According to r2SCAN+U, CuMn<sub>2</sub>(PO<sub>4</sub>)<sub>3</sub> (P-1) has a cell volume (36 atoms) of 416.2 Å³.
According to GGA-PBE, K<sub>2</sub>FeIO<sub>6</sub> (Fm-3m) has a unit cell volume (Z = 4) of 503.2 Å³ and a volume per atom of 12.58 Å³.
At the r²SCAN level, Rb<sub>2</sub>VOF<sub>5</sub> (I4mm) shows a cell volume V (18 atoms) of 310.3 Å³.
At the r2SCAN+U level, Na<sub>11</sub>HgMo<sub>4</sub>F<sub>22</sub> (P-1) shows a cell volume (38 atoms) of 546.1 Å³.
According to HSEsol, Sm₄Cd₂PdPtO₁₂ (P1̄) has a cell volume V of 249.6 Å³ and a number of atoms in the cell of 20.
At the MACE-MPA-0+D3(BJ) (machine-learned potential) level, SrSc<sub>2</sub>TiO<sub>6</sub> (Imm2) shows a unit cell volume of 249.4 Å³ and a number of formula units Z of 2.
At the GGA-PBEsol level, In3NPSb (Cm) shows a unit cell volume (12 atoms) of 292.9 Å³.
According to r²SCAN, Li2PtAl2 (R-3m) has a volume of the conventional unit cell (hexagonal axes, Z = 3) of 214.5 Å³.
At the r2SCAN+rVV10 level, Sc<sub>2</sub>OsAl (P4/mmm) shows a unit cell volume of 71.08 Å³, a number of atoms in the cell of 4 and a volume per atom of 17.77 Å³.
According to r2SCAN+rVV10, LiAlI4 (P-42c) has a volume of the conventional unit cell of 462.0 Å³ and a number of atoms in the cell of 12.
At the RPBE level, Hf<sub>2</sub>TiSnO<sub>8</sub> (Cm) shows a volume of the conventional unit cell of 336.9 Å³ and a number of atoms in the cell of 24.
According to r²SCAN, orthorhombic SiS<sub>2</sub> (Ibam) has a cell volume V (12 atoms) of 318.5 Å³.